{"formula": "Al₂Ga₂P₂NSb", "sg": "Pmm2, no. 25", "xc": "vdW-DF3-opt1", "conventional cell volume (8 atoms) [Å³]": 152.8}
{"formula": "In₂Al₅AsSb₆", "sg": "Cm, no. 8", "xc": "PBEsol", "volume of the conventional unit cell (Z = 2) [Å³]": 827.3}
{"formula": "potassium scandium niobium oxide KSc₂NbO₆", "sg": "C2/m, no. 12", "xc": "PBEsol", "unit cell volume [Å³]": 496.4, "number of atoms in the cell": 40}
{"formula": "terbium copper silicide TbCu₂Si₂", "sg": "I4/mmm, no. 139", "xc": "r2SCAN", "conventional cell volume [Å³]": 155.9, "number of formula units Z": 2}
{"formula": "titanium rhodium zinc germanide TiRh₄Zn₂Ge", "sg": "P4/mmm, no. 123", "xc": "PET-OMat-S (machine-learned potential)", "unit cell volume [Å³]": 112.1, "number of atoms in the cell": 8}
{"formula": "PbHg₃SSe₃", "sg": "P3m1, no. 156", "xc": "PBEsol", "unit-cell volume (8 atoms) [Å³]": 241.1, "volume per atom [Å³]": 30.14}
{"formula": "zirconium tantalum nitride Zr₄TaN₄", "sg": "I4/m, no. 87", "xc": "SOGGA", "conventional cell volume (Z = 2) [Å³]": 227.0}
{"formula": "Fe4SnAs12", "sg": "Im-3", "xc": "r2SCAN", "unit cell volume (34 atoms) [Å³]": 586.2, "volume per atom [Å³]": 17.24}
{"formula": "Cs2AgNbSe4", "sg": "Fddd", "xc": "r²SCAN+rVV10", "unit cell volume (64 atoms) [Å³]": 2205, "volume per atom [Å³]": 34.45}
{"formula": "Sb₁₀Se₃", "sg": "R3̄m, no. 166", "xc": "r²SCAN+rVV10", "cell volume (hexagonal axes) [Å³]": 1149, "number of atoms in the cell": 39}
{"formula": "intermetallic WPt₂", "sg": "I4/mmm, no. 139", "xc": "PET-MAD-S 1.6 (machine-learned potential)", "conventional cell volume [Å³]": 93.00, "number of formula units Z": 2}
{"formula": "intermetallic MoCu₂Ru₂Ni₃", "sg": "Pmm2, no. 25", "xc": "r2SCAN", "volume of the conventional unit cell [Å³]": 98.19, "number of formula units Z": 1}